DFT results

When rhombohedral N₂SrZr (R3̄m, No. 166) is calculated with HSE06, the calculated lowest direct bandgap is 1.72 eV, the calculated band gap with SOC is 1.13 eV, the crystallographic density Dx is 5.95 g/cm³ and the energy above the convex hull of competing phases is 11 meV/atom.
When monoclinic iron oxyfluoride (P2₁/c, No. 14) is calculated with r2SCAN+U, the principal EFG component Vzz at the F site is -7.75 ×10²¹ V/m² and the quadrupole asymmetry parameter for fluorine is 0.88.
We ran GGA-PBEsol on the (010) surface of monoclinic NiPS (P2₁/c, No. 14) (d_slab = 8.2 Å) and found that its calculated Eg is 0.00 eV.
When triclinic F₆GaPd (P1̄, No. 2) is calculated with r²SCAN, the elastic stiffness C45 is -4.7 GPa, the elastic stiffness C46 is 11.2 GPa and the elastic stiffness C56 is 25.4 GPa.
We ran r²SCAN on MnFe2 (Fmmm) and found that its net magnetic moment μ is 1.80 μ_B/atom.
When the (100) surface of monoclinic CoF₅Sr (C2/c, No. 15) (top layer F, then F and SrCoF) is calculated with r2SCAN+U, the atom-projected moment m of the Co atoms closest to the surface is 3.01 Bohr magnetons.
We ran r2SCAN+U on monoclinic Cl₈Li₃Mn₂ (C2/m, No. 12) and found that its magnetization is 0.39 T and its P(EF) is 100 %.
We ran r2SCAN+U on monoclinic BaFe₂O₁₄P₄ (C2/c, No. 15) and found that its number of electrons in occupied 5p states per Ba atom is 6.0, its band center ε_5p − E_VBM of occupied Ba states is -10.56 eV, its number of electrons in occupied 3d states per Fe atom is 5.6, its band center ε_3d − E_VBM of occupied Fe states is -5.81 eV, its number of electrons in occupied 3p states per P atom is 1.1 and its band center ε_3p − E_VBM of occupied P states is -5.32 eV.
When tetragonal BaGe₄In₂Ir₄ (I4̄2m, No. 121) is calculated with r²SCAN, the calculated lowest direct bandgap is 0.67 eV and the calculated band gap with SOC is 0.30 eV.
We ran non-SCC DFTB+LJ (tight binding) on monoclinic C₂₂H₁₈B₂ (P2₁/c, No. 14) (pressure: 4 GPa) and found that its CBM effective mass is 6.55 m_0.
When cubic NbNi₃Se₄ (P4̄3m, No. 215) is calculated with r²SCAN, the elastic stiffness C11 is 86.3 GPa, the elastic stiffness C12 is 23.1 GPa and the elastic stiffness C44 is 14.1 GPa.
When CsK3Na2Bi2 (P3m1) is calculated with r2SCAN+rVV10 shifted to the HSE06 gap, the n∞ is 2.83, the high-frequency dielectric constant ε∞ is 7.99, the real refractive index (589 nm) is 3.15, the birefringence Δn at long wavelengths is 0.168, the birefringence (λ = 589 nm) is 0.133 and the direct absorption onset at α = 1 μm⁻¹ is 0.66 eV.
We ran r²SCAN on tetragonal Au₄In₂K (I4/mcm, No. 140) and found that its reflection dip wavelength λ_dip is 640 nm and its reflectance at the local minimum of the reflection spectrum is 51 %.
When tetragonal AlSb₃Ti₂ (P4̄m2, No. 115) is calculated with r²SCAN, the principal EFG component Vzz at the Ti site is 1.48 ×10²¹ V/m², the quadrupole asymmetry parameter for titanium is 0.63, the absolute value of the nuclear quadrupole coupling constant of titanium is 8.82 MHz, the frequency of the uppermost Ti NQR line is 1.81 MHz, the principal EFG component Vzz at the Al site is -2.61 ×10²¹ V/m² and the quadrupole asymmetry parameter for aluminum is 0.00.
When monoclinic HfMg₂N₄Zr (P2/m, No. 10) (biaxially strained by +1.2% in the (010) plane) is calculated with GGA-PBEsol, the V/N is 11.5 Å^3/atom.
We ran r2SCAN with spin–orbit coupling on holes in CaAl2Si2-type As₂BaCd₂ (P3̄m1, No. 164) (remark: The undoped crystal's own electrons and holes change the coefficient by 10 μV/K or more up to 10¹⁹ per cm³ at 900 K, and the second set's often at heavier doping and lower temperature too. Those values hang on the gap, and on giving electrons and holes the same relaxation time. r2SCAN usually makes a gap too narrow. HSE06 gives these bands a gap of 0.88 eV) and found that its S (300 K, doping 1e+18 cm⁻³) is 374 uV/K, its S (300 K, doping 1e+19 cm⁻³) is 210 uV/K, its S (300 K, doping 1e+20 cm⁻³) is 94 uV/K and its S (300 K, doping 1e+21 cm⁻³) is 40 uV/K.
We ran r²SCAN on tetragonal AuGe₂IrLa (P4/nmm, No. 129) and found that its real part of the dielectric function at 633 nm is -2.2 and its imaginary part of the dielectric constant at a wavelength of 633 nm is 12.
When tetragonal NiPd₄V₅ (P4/mmm, No. 123) is calculated with r²SCAN, the Drude plasma frequency is 3.84 eV, the vF,rms is 2.93 ×10⁵ m/s, the resistivity–mean free path product (ρλ) is 10.8 ×10⁻¹⁶ Ω m², the lowest Drude plasma frequency is 3.81 eV, the largest intraband plasma frequency is 3.88 eV and the electrical resistivity times electron mean free path (ρ·λ) for transport along the best axis is 10.5 ×10⁻¹⁶ Ω m².
When trigonal AgO₈V₃ (P3̄m1, No. 164) is calculated with r2SCAN shifted to the HSE06 gap, the calculated offset of the absorption onset above the band gap is 0.15 eV, the direct absorption onset at α = 10 μm⁻¹ is 2.25 eV, the α_direct at λ = 589 nm is 1.4 per μm and the η_max of an ideal 0.5 μm thick solar cell (direct transitions only) is 19.6 %.
When hexagonal AgThZn (P6₃/mmc, No. 194) is calculated with r²SCAN, the enthalpy of formation is -0.21 eV atom⁻¹.
We ran r²SCAN on hexagonal NiPPd (P6̄2m, No. 189) and found that its shear modulus G is 27.6 GPa, its Young's modulus E is 78.8 GPa, its Poisson's ratio (μ) is 0.43, its crystallographic density Dx is 8.70 g/cm³, its bulk modulus under hydrostatic loading is 187 GPa and its elastic anisotropy (universal index) is 1.5.
When the (001) surface of triclinic B₉Rb₄S₉ (P1̄, No. 2) (top layer Rb, then S, from the bulk band edges) is calculated with r²SCAN, the surface ionization potential (IP) is 4.77 eV.
We ran r²SCAN on Y4ZrCu5 (P4/mmm) and found that its Bader partial charge averaged over Y sites is 1.50 e, its Bader partial charge averaged over Zr sites is 1.30 e and its Bader partial charge averaged over Cu sites is -1.46 e.
We ran r2SCAN+rVV10 on C12H12NaO12Y (C2221) and found that its minimum H–O interatomic distance is 0.97 Å, its minimum H–C interatomic distance is 1.08 Å, its minimum C–O interatomic distance is 1.25 Å, its shortest C–C distance is 1.38 Å, its minimum Y–O interatomic distance is 2.28 Å and its minimum Na–O interatomic distance is 2.31 Å.
When orthorhombic Ba₂CoF₆ (Cmce, No. 64) is calculated with r2SCAN+U, the Pugh's ratio B/G is 2.92, the longitudinal elastic wave velocity (vl) is 4.46 km s⁻¹, the transverse speed of sound is 2.16 km s⁻¹, the Debye-averaged speed of sound is 2.43 km s⁻¹, the Debye characteristic temperature is 283 K and the minimum lattice thermal conductivity κ_min is 0.75 W/mK.
We ran HSE06 on hexagonal AmCl₆La (P6̄, No. 174) and found that its calculated Eg is 2.83 eV.
When TlSc3N2 (P63/mmc) is calculated with r²SCAN, the imaginary part of the interband dielectric function at 0.5 eV is 21, the imaginary part of the interband dielectric function at 0.75 eV is 11, the imaginary part of the interband dielectric function at 1 eV is 8.1, the imaginary part of the interband dielectric function at 1.25 eV is 14, the imaginary part of the interband dielectric function at 1.5 eV is 21 and the imaginary part of the interband dielectric function at 2 eV is 15.
When monoclinic Ag₈Cd₄ReS₄Se₁₂Sn₃ (Cm, No. 8) is calculated with HSE06, the calculated Eg is 0.42 eV.
We ran r2SCAN with HSE06 band edges on N incorporated on the S sublattice in olivine-type Mg₂S₄Sn (4c (0.41, 0.25, 0.3)) and found that its PL band width W(300 K) for electron capture by the 0 state is 0.51 eV.
We ran r²SCAN on tetragonal PdPtRhSb (P4/nmm, No. 129) and found that its principal EFG component Vzz at the Sb site is -0.72 ×10²¹ V/m², its quadrupole asymmetry parameter for antimony is 0.00, its absolute value of the nuclear quadrupole coupling constant of antimony is 9.48 MHz and its frequency of the uppermost Sb NQR line is 2.84 MHz.
When Pb2MnSnBr8 (P2/m) is calculated with r2SCAN+U+rVV10, the principal EFG component Vzz at the Sn site is 3.03 ×10²¹ V/m² and the quadrupole asymmetry parameter for tin is 0.64.
We ran HSE06 on In2GaP3 (Immm) and found that its density of states N(E) averaged over approximately EF ± 0.2 eV is 0.448 states/eV per atom.